Formula & Space group & Functional & Calculated energy band gap [eV] \\
\hline
Sc₆Pd₅Ge & Immm & DFT-r2SCAN & 0.00 \\